Simulation summary

compound  space group  functional  result
trigonal CsTaTeO6  No. 149  r2SCAN  volume of the unit cell 164.9 Å³; number of formula units Z 1
Cu2TiAs2  P-3m1  MACE-MPA-0 (machine-learned potential)  unit cell volume 81.44 Å³; number of formula units Z 1; volume per atom 16.29 Å³
Hf2MnAu  P4/mmm  r2SCAN  volume of the conventional unit cell 69.93 Å³; number of atoms in the cell 4; volume per atom 17.48 Å³
zinc-blende SiGe  F-43m  PBE  unit cell volume (8 atoms) 177.0 Å³
tetragonal Y3Ag2Ga  No. 123  r2SCAN  volume of the unit cell (Z = 1) 140.8 Å³
orthorhombic InAl4SbAs4  No. 44  MACE-MPA-0 (machine-learned potential)  unit cell volume 513.7 Å³; number of formula units Z 2
triclinic PbSn2F6  No. 2  r2SCAN+rVV10  volume of the unit cell (9 atoms) 150.1 Å³
ReIrGa6  Pmn21  r2SCAN  volume of the conventional unit cell (Z = 2) 289.8 Å³
Sn2Zn3Se2Te3  Imm2  PBEsol  unit cell volume (Z = 2) 481.1 Å³
Rb4IrO4  C2/m  LDA  volume of the unit cell 353.4 Å³; number of atoms in the cell 18
inverse perovskite Sc3AlC  -  LAK  unit cell volume (5 atoms) 93.03 Å³; volume per atom 18.61 Å³
trigonal Cd6Se5Te  No. 156  Stillinger-Weber (force field)  unit-cell volume (Z = 1) 343.9 Å³